Computed values

r²SCAN run on AlGa₂Ir₂NiV₃ (space group Amm2, no. 38) finished: distance to the convex hull = 102 meV per atom, energy of cohesion = 5.20 eV atom⁻¹, Fermi-level density of states = 0.44 per eV per atom, Sommerfeld parameter γ from the bare DOS at EF = 9.36 mJ/(mol K²), crystal density = 10.35 g cm⁻³, ΔEf with SOC = -0.510 eV atom⁻¹
r²SCAN run on Ca-Zn-Al compound Ca₂ZnAl₆ (space group C2/m, no. 12) finished: distance to the convex hull = 84 meV per atom, energy of cohesion = 3.23 eV atom⁻¹, Fermi-level density of states = 0.33 per eV per atom, Sommerfeld parameter γ from the bare DOS at EF = 7.02 mJ/(mol K²), crystal density = 2.84 g cm⁻³
r²SCAN run on Ca-Pd-Ag compound Ca₃Pd₃Ag (space group Cmcm, no. 63) finished: distance to the convex hull = 17 meV per atom, energy of cohesion = 3.67 eV atom⁻¹, Fermi-level density of states = 0.37 per eV per atom, Sommerfeld parameter γ from the bare DOS at EF = 6.09 mJ/(mol K²), crystal density = 5.79 g cm⁻³
r²SCAN run on strontium palladium boride SrPd₃B (space group Pm3̄m, no. 221) finished: distance to the convex hull = 111 meV per atom, energy of cohesion = 4.52 eV atom⁻¹, Fermi-level density of states = 0.77 per eV per atom, Sommerfeld parameter γ from the bare DOS at EF = 9.10 mJ/(mol K²), crystal density = 8.38 g cm⁻³
r²SCAN run on InCrZrS3 (space group Cmcm) finished: distance to the convex hull = 73 meV per atom, energy of cohesion = 4.55 eV atom⁻¹, Fermi-level density of states = 0.24 per eV per atom, Sommerfeld parameter γ from the bare DOS at EF = 3.42 mJ/(mol K²), crystal density = 4.64 g cm⁻³
r²SCAN run on ZrIrPdZn (space group I-4m2) finished: distance to the convex hull = 50 meV per atom, energy of cohesion = 5.33 eV atom⁻¹, Fermi-level density of states = 0.29 per eV per atom, Sommerfeld parameter γ from the bare DOS at EF = 2.72 mJ/(mol K²), crystal density = 11.93 g cm⁻³, ΔEf with SOC = -0.723 eV atom⁻¹
r²SCAN run on barium palladium germanide Ba₃Pd₇Ge₄ (space group C2/m, no. 12) finished: distance to the convex hull = 110 meV per atom, energy of cohesion = 4.20 eV atom⁻¹, Fermi-level density of states = 0.51 per eV per atom, Sommerfeld parameter γ from the bare DOS at EF = 16.9 mJ/(mol K²), crystal density = 7.80 g cm⁻³
r²SCAN run on Ti4Zn2N (space group Fd-3m) finished: distance to the convex hull = 83 meV per atom, energy of cohesion = 4.49 eV atom⁻¹, Fermi-level density of states = 0.69 per eV per atom, Sommerfeld parameter γ from the bare DOS at EF = 11.41 mJ/(mol K²), crystal density = 5.79 g cm⁻³
r2SCAN+rVV10 run on Cu₂GeHgSe₃Te (space group Cm, no. 8) finished: distance to the convex hull = 25 meV per atom, energy of cohesion = 3.20 eV atom⁻¹, Fermi-level density of states = 0.011 per eV per atom, Sommerfeld parameter γ from the bare DOS at EF = 0.24 mJ/(mol K²), crystal density = 6.58 g cm⁻³, ΔEf with SOC = -0.237 eV atom⁻¹
r²SCAN run on iron silicide Fe₁₃Si₂ (space group P1̄, no. 2) finished: distance to the convex hull = 11 meV per atom, energy of cohesion = 4.79 eV atom⁻¹, Fermi-level density of states = 0.52 per eV per atom, Sommerfeld parameter γ from the bare DOS at EF = 18.3 mJ/(mol K²), crystal density = 7.51 g cm⁻³
r²SCAN run on Ba-Au-Al compound BaAu₂Al₂ (space group I4/mmm, no. 139) finished: distance to the convex hull = 112 meV per atom, energy of cohesion = 3.79 eV atom⁻¹, Fermi-level density of states = 0.60 per eV per atom, Sommerfeld parameter γ from the bare DOS at EF = 7.05 mJ/(mol K²), crystal density = 8.28 g cm⁻³, ΔEf with SOC = -0.596 eV atom⁻¹
r²SCAN run on AcNiSbH (space group P3m1) finished: distance to the convex hull = 0.0 meV per atom, energy of cohesion = 4.11 eV atom⁻¹, Fermi-level density of states = 0.45 per eV per atom, Sommerfeld parameter γ from the bare DOS at EF = 4.20 mJ/(mol K²), crystal density = 8.55 g cm⁻³, ΔEf with SOC = -0.841 eV atom⁻¹
r2SCAN+rVV10 run on potassium bismuth plutonium sulfide K₃BiPu₃S₈ (space group R3̄m, no. 166) finished: distance to the convex hull = 8 meV per atom, energy of cohesion = 4.40 eV atom⁻¹, Fermi-level density of states = 0.59 per eV per atom, Sommerfeld parameter γ from the bare DOS at EF = 20.7 mJ/(mol K²), crystal density = 5.19 g cm⁻³, ΔEf with SOC = -1.641 eV atom⁻¹
r²SCAN run on silver niobium sulfide AgNbS₃ (space group Cmcm, no. 63) finished: distance to the convex hull = 2 meV per atom, energy of cohesion = 4.43 eV atom⁻¹, Fermi-level density of states = 0.02 per eV per atom, Sommerfeld parameter γ from the bare DOS at EF = 0.30 mJ/(mol K²), crystal density = 5.28 g cm⁻³
r2SCAN+rVV10 run on AsRh₂Te₃Y₆ (space group C2/m, no. 12) finished: distance to the convex hull = 89 meV per atom, energy of cohesion = 5.35 eV atom⁻¹, Fermi-level density of states = 0.56 per eV per atom, Sommerfeld parameter γ from the bare DOS at EF = 15.8 mJ/(mol K²), crystal density = 6.26 g cm⁻³, ΔEf with SOC = -1.326 eV atom⁻¹
r²SCAN run on Pd-Cu compound PdCu₇ (space group Fm3̄m, no. 225) finished: distance to the convex hull = 6 meV per atom, energy of cohesion = 3.97 eV atom⁻¹, Fermi-level density of states = 0.26 per eV per atom, Sommerfeld parameter γ from the bare DOS at EF = 4.80 mJ/(mol K²), crystal density = 9.57 g cm⁻³
r²SCAN run on Ba-Pd-Zn compound Ba₂Pd₂Zn (space group C2/c, no. 15) finished: distance to the convex hull = 31 meV per atom, energy of cohesion = 3.28 eV atom⁻¹, Fermi-level density of states = 0.61 per eV per atom, Sommerfeld parameter γ from the bare DOS at EF = 7.15 mJ/(mol K²), crystal density = 6.95 g cm⁻³
r²SCAN run on Ir-Pd-Ga compound IrPd₃Ga₄ (space group R3, no. 146) finished: distance to the convex hull = 4 meV per atom, energy of cohesion = 4.45 eV atom⁻¹, Fermi-level density of states = 0.39 per eV per atom, Sommerfeld parameter γ from the bare DOS at EF = 7.44 mJ/(mol K²), crystal density = 11.21 g cm⁻³, ΔEf with SOC = -0.596 eV atom⁻¹
r²SCAN run on Y-Cu-Zn compound Y₂CuZn₅ (space group Cmcm, no. 63) finished: distance to the convex hull = 57 meV per atom, energy of cohesion = 2.78 eV atom⁻¹, Fermi-level density of states = 0.49 per eV per atom, Sommerfeld parameter γ from the bare DOS at EF = 9.28 mJ/(mol K²), crystal density = 6.48 g cm⁻³
r²SCAN run on CaNi6B4 (space group P-3m1) finished: distance to the convex hull = 89 meV per atom, energy of cohesion = 5.27 eV atom⁻¹, Fermi-level density of states = 0.52 per eV per atom, Sommerfeld parameter γ from the bare DOS at EF = 13.4 mJ/(mol K²), crystal density = 5.62 g cm⁻³
r²SCAN run on molybdenum manganese boride MoMnB₃ (space group Cmcm, no. 63) finished: distance to the convex hull = 63 meV per atom, energy of cohesion = 5.88 eV atom⁻¹, Fermi-level density of states = 0.32 per eV per atom, Sommerfeld parameter γ from the bare DOS at EF = 3.70 mJ/(mol K²), crystal density = 7.09 g cm⁻³
r²SCAN run on beta-AgMgSb finished: distance to the convex hull = 46 meV per atom, energy of cohesion = 2.62 eV atom⁻¹, Fermi-level density of states = 0.10 per eV per atom, Sommerfeld parameter γ from the bare DOS at EF = 0.69 mJ/(mol K²), crystal density = 6.33 g cm⁻³, ΔEf with SOC = -0.241 eV atom⁻¹
r²SCAN run on Ba-Zn-In-Sn compound BaZnInSn₂ (space group I4̄m2, no. 119) finished: distance to the convex hull = 68 meV per atom, energy of cohesion = 2.88 eV atom⁻¹, Fermi-level density of states = 0.23 per eV per atom, Sommerfeld parameter γ from the bare DOS at EF = 2.75 mJ/(mol K²), crystal density = 6.33 g cm⁻³, ΔEf with SOC = -0.401 eV atom⁻¹
r²SCAN run on Mg5NiZn4 (space group P4/mmm) finished: distance to the convex hull = 95 meV per atom, energy of cohesion = 1.99 eV atom⁻¹, Fermi-level density of states = 0.31 per eV per atom, Sommerfeld parameter γ from the bare DOS at EF = 7.4 mJ/(mol K²), crystal density = 4.44 g cm⁻³
r²SCAN run on Ti-Nb-Mo compound Ti₃Nb₂Mo₂ (space group C2/m, no. 12) finished: distance to the convex hull = 35 meV per atom, energy of cohesion = 5.50 eV atom⁻¹, Fermi-level density of states = 1.11 per eV per atom, Sommerfeld parameter γ from the bare DOS at EF = 18.34 mJ/(mol K²), crystal density = 7.40 g cm⁻³
r²SCAN run on Ca-Au-Zn compound Ca₂AuZn₆ (space group P3̄m1, no. 164) finished: distance to the convex hull = 57 meV per atom, energy of cohesion = 2.16 eV atom⁻¹, Fermi-level density of states = 0.48 per eV per atom, Sommerfeld parameter γ from the bare DOS at EF = 10.08 mJ/(mol K²), crystal density = 6.72 g cm⁻³, ΔEf with SOC = -0.345 eV atom⁻¹
r²SCAN run on calcium zinc silicide Ca₂Zn₅Si₃ (space group P4̄m2, no. 115) finished: distance to the convex hull = 119 meV per atom, energy of cohesion = 2.79 eV atom⁻¹, Fermi-level density of states = 0.32 per eV per atom, Sommerfeld parameter γ from the bare DOS at EF = 7.6 mJ/(mol K²), crystal density = 4.49 g cm⁻³
r²SCAN run on Zr2V3Pt (space group P63/mmc) finished: distance to the convex hull = 0.0 meV per atom, energy of cohesion = 5.64 eV atom⁻¹, Fermi-level density of states = 0.71 per eV per atom, Sommerfeld parameter γ from the bare DOS at EF = 10.08 mJ/(mol K²), crystal density = 8.81 g cm⁻³, ΔEf with SOC = -0.465 eV atom⁻¹
r²SCAN run on Ti-Cu-Zn compound TiCu₂Zn (space group F4̄3m, no. 216) finished: distance to the convex hull = 60 meV per atom, energy of cohesion = 3.62 eV atom⁻¹, Fermi-level density of states = 0.44 per eV per atom, Sommerfeld parameter γ from the bare DOS at EF = 4.16 mJ/(mol K²), crystal density = 7.64 g cm⁻³
r²SCAN run on Ti4Fe5Al (space group P4/mmm) finished: distance to the convex hull = 50 meV per atom, energy of cohesion = 4.79 eV atom⁻¹, Fermi-level density of states = 0.22 per eV per atom, Sommerfeld parameter γ from the bare DOS at EF = 5.3 mJ/(mol K²), crystal density = 6.65 g cm⁻³
r²SCAN run on BHf₄N₂ (space group Cmcm, no. 63) finished: distance to the convex hull = 57 meV per atom, energy of cohesion = 7.22 eV atom⁻¹, Fermi-level density of states = 0.28 per eV per atom, Sommerfeld parameter γ from the bare DOS at EF = 4.62 mJ/(mol K²), crystal density = 13.14 g cm⁻³, ΔEf with SOC = -1.333 eV atom⁻¹
r2SCAN+rVV10 run on Ga2Te3 (space group Cm) finished: distance to the convex hull = 95 meV per atom, energy of cohesion = 3.00 eV atom⁻¹, Fermi-level density of states = 0.24 per eV per atom, Sommerfeld parameter γ from the bare DOS at EF = 2.80 mJ/(mol K²), crystal density = 5.55 g cm⁻³, ΔEf with SOC = -0.283 eV atom⁻¹ [expt.: Ga2Te3 (F-43m): cohesive energy = 3.04 eV per atom (heats of formation); Ga2Te3 (sphalerite, F-43m): density = 5.75 g/cm³; Ga2Te3 (α, F-43m): formation enthalpy = -239 kJ/mol]